First-principles data

Q: What does r2SCAN give for Ag4Ga3 [R-3]?
A: The field gradient Vzz (Ga) is 5.91 ×10²¹ V/m², the field gradient's asymmetry (Ga) is 0.36, the quadrupole coupling size (Ga) is 24.4 MHz and the highest NQR line (Ga) is 12.5 MHz.

Task: estimate the r2SCAN result for Y2Ag2Zn15 [R-3m].
Answer: field gradient Vzz (Y) -0.75 ×10²¹ V/m², field gradient's asymmetry (Y) 0.00, field gradient Vzz (Ag) 2.21 ×10²¹ V/m² and field gradient's asymmetry (Ag) 0.00

Q: What does r2SCAN give for EuPdTl2 [Cmcm]?
A: The field gradient Vzz (Eu) is 8.76 ×10²¹ V/m², the field gradient's asymmetry (Eu) is 0.57, the quadrupole coupling size (Eu) is 191 MHz, the highest NQR line (Eu) is 54.3 MHz, the field gradient Vzz (Pd) is 5.46 ×10²¹ V/m² and the field gradient's asymmetry (Pd) is 0.05.

Q: What does r2SCAN+U give for BiFeO6Pt [P-31c]?
A: The field gradient Vzz (O) is -13.4 ×10²¹ V/m², the field gradient's asymmetry (O) is 0.75, the quadrupole coupling size (O) is 8.28 MHz and the highest NQR line (O) is 2.28 MHz.

Task: estimate the r2SCAN result for LiCm(CO3)2 [C2/c].
Answer: field gradient Vzz (Li) -0.122 ×10²¹ V/m², field gradient's asymmetry (Li) 0.30, quadrupole coupling size (Li) 0.118 MHz, highest NQR line (Li) 0.060 MHz, field gradient Vzz (C) 3.06 ×10²¹ V/m² and field gradient's asymmetry (C) 0.05

Task: estimate the r2SCAN result for Ge6Mn6Tb [P6/mmm].
Answer: field gradient Vzz (Mn) -4.14 ×10²¹ V/m², field gradient's asymmetry (Mn) 0.73, quadrupole coupling size (Mn) 33.1 MHz and highest NQR line (Mn) 9.15 MHz

Q: What does r2SCAN+rVV10 give for BaPtSrZn [R3m]?
A: The field gradient Vzz (Ba) is -5.72 ×10²¹ V/m², the field gradient's asymmetry (Ba) is 0.00, the quadrupole coupling size (Ba) is 32.6 MHz, the highest NQR line (Ba) is 16.3 MHz, the field gradient Vzz (Sr) is -0.67 ×10²¹ V/m² and the field gradient's asymmetry (Sr) is 0.00.

Task: estimate the r2SCAN result for AuCuSr3 [C2/m].
Answer: field gradient Vzz (Cu) 3.77 ×10²¹ V/m², field gradient's asymmetry (Cu) 0.87, quadrupole coupling size (Cu) 20.1 MHz and highest NQR line (Cu) 11.2 MHz

Task: estimate the r2SCAN+rVV10 result for AsBi2La4Se [P2/m].
Answer: field gradient Vzz (As) -1.25 ×10²¹ V/m², field gradient's asymmetry (As) 0.79, quadrupole coupling size (As) 9.41 MHz, highest NQR line (As) 5.17 MHz, field gradient Vzz (Se) -1.91 ×10²¹ V/m² and field gradient's asymmetry (Se) 0.66

Task: estimate the r2SCAN result for GdH6NaRh [F-43m].
Answer: field gradient Vzz (Na) 0.00 ×10²¹ V/m², field gradient Vzz (H) 0.63 ×10²¹ V/m², field gradient's asymmetry (H) 0.41, quadrupole coupling size (H) 0.044 MHz and highest NQR line (H) 0.037 MHz

Task: estimate the r2SCAN result for FeRhSi2Sr [I-4m2].
Answer: field gradient Vzz (Rh) -1.92 ×10²¹ V/m², field gradient's asymmetry (Rh) 0.50, field gradient Vzz (Si) 3.60 ×10²¹ V/m² and field gradient's asymmetry (Si) 0.46

Task: estimate the r2SCAN+rVV10 result for F4Ge2O [Cc].
Answer: field gradient Vzz (O) 13.4 ×10²¹ V/m², field gradient's asymmetry (O) 0.32, quadrupole coupling size (O) 8.30 MHz and highest NQR line (O) 2.44 MHz